Simulation summary

compound  space group  functional  result
Nb2CoSi2  Immm  HSE06  conventional cell volume (10 atoms) 138.5 Å³; volume per atom 13.85 Å³
Ba2GaSe4  P21/c  r2SCAN0  conventional cell volume 1733 Å³; number of formula units Z 8
AlB3N2AsP  Cm, No. 8  r²SCAN  conventional cell volume 236.1 Å³; number of formula units Z 2
In3GaN4  Cm, No. 8  PET-OMat-S (machine-learned potential)  conventional cell volume (16 atoms) 239.2 Å³; volume per atom 14.95 Å³
Cr8Al3B6  Cmmm, No. 65  r²SCAN  conventional cell volume (Z = 2) 332.9 Å³
Zr2TiCu  P4/mmm  AM05  conventional cell volume 72.50 Å³; number of formula units Z 1
KPd2P2  I4/mmm  r²SCAN  conventional cell volume (Z = 2) 214.8 Å³
KTlTe2  P63/mmc, No. 194  r2SCAN+rVV10  conventional cell volume (Z = 2) 311.3 Å³
Mg23SnMo8N32  Cm  r2SCANh  conventional cell volume (128 atoms) 1647 Å³
lithium hydroxide (LiOH)  P4/nmm, No. 129  LDA  conventional cell volume (6 atoms) 48.01 Å³
Al6Te2Se3S  P3m1, No. 156  HSE06+D3  conventional cell volume 320.8 Å³; number of formula units Z 1
Li10PbSi2O10  C2/m  r²SCAN  conventional cell volume (92 atoms) 906.2 Å³